DFT results

crystal	space group	system	method	lattice thermal conductivity κL in the a direction [W m⁻¹ K⁻¹]	lattice thermal conductivity along the b axis [W m⁻¹ K⁻¹]	c-axis lattice thermal conductivity [W m⁻¹ K⁻¹]
GeSe2Sr	Pmc21, no. 26	at T = 300 K	r²SCAN+rVV10	3.0	2.3	1.6